First-principles data

At the r²SCAN level, La2Ir5Ga4 [Fmmm] shows a free-carrier plasma energy without interband screening of 3.41 eV, an unscreened plasma energy (minimum over polarisation directions) of 2.02 eV, a lowest plasmon energy of 12.85 eV, a plasmonic quality factor −ε<sub>1</sub>/ε<sub>2</sub> at 633 nm of 0.01, a solar absorptivity of the opaque material of 42 % and a fraction of daylight transmitted by a 10-nm-thick film of 30 %. According to r²SCAN, KYbS<sub>2</sub> [R-3m] has a free-carrier plasma energy without interband screening of 0.71 eV, a lowest plasmon energy of 12.75 eV, a solar absorptivity of the opaque material of 85 %, a fraction of daylight transmitted by a 10-nm-thick film of 91 % and an average interband contribution to Im(ε) in the 800–2500 nm range of 2.2. At the r²SCAN level, CaPtAs [P-6m2] shows a free-carrier plasma energy without interband screening of 4.94 eV, an unscreened plasma energy (minimum over polarisation directions) of 1.12 eV, a lowest plasmon energy of 13.87 eV, a plasmonic quality factor −ε<sub>1</sub>/ε<sub>2</sub> at 633 nm of 0.62 and a solar absorptivity of the opaque material of 48 %. According to r²SCAN, TiMoZn4 [F-43m] has a free-carrier plasma energy without interband screening of 2.64 eV, a lowest plasmon energy of 15.91 eV, a solar absorptivity of the opaque material of 43 %, a fraction of daylight transmitted by a 10-nm-thick film of 18 % and an average interband contribution to Im(ε) in the 800–2500 nm range of 38. According to r²SCAN, CaIr<sub>2</sub>Zn<sub>3</sub> [P6/mmm] has a free-carrier plasma energy without interband screening of 4.57 eV, an unscreened plasma energy (minimum over polarisation directions) of 2.56 eV, a lowest plasmon energy of 12.91 eV, a plasmonic quality factor −ε<sub>1</sub>/ε<sub>2</sub> at 633 nm of 0.57, a solar absorptivity of the opaque material of 37 % and a fraction of daylight transmitted by a 10-nm-thick film of 35 %. According to r²SCAN, fluorite-type iron disilicide has a free-carrier plasma energy without interband screening of 5.54 eV, a lowest plasmon energy of 21.02 eV, a plasmonic quality factor −ε<sub>1</sub>/ε<sub>2</sub> at 633 nm of 1.3, a solar absorptivity of the opaque material of 35 %, a fraction of daylight transmitted by a 10-nm-thick film of 52 % and an average interband contribution to Im(ε) in the 800–2500 nm range of 38. At the r²SCAN+rVV10 level, CaLa<sub>4</sub>P<sub>5</sub> [Immm] shows a free-carrier plasma energy without interband screening of 2.29 eV, an unscreened plasma energy (minimum over polarisation directions) of 1.74 eV, a lowest plasmon energy of 10.54 eV, a solar absorptivity of the opaque material of 68 %, a fraction of daylight transmitted by a 10-nm-thick film of 55 % and a hyperbolic spectral bandwidth Δ(ħω) of 0.00 eV. According to r²SCAN, Ca<sub>2</sub>Zn<sub>4</sub>Ge<sub>3</sub>Si [P-4m2] has a free-carrier plasma energy without interband screening of 4.96 eV, an unscreened plasma energy (minimum over polarisation directions) of 1.67 eV, a lowest plasmon energy of 14.13 eV, a solar absorptivity of the opaque material of 45 %, a fraction of daylight transmitted by a 10-nm-thick film of 19 % and a hyperbolic spectral bandwidth Δ(ħω) of 0.54 eV.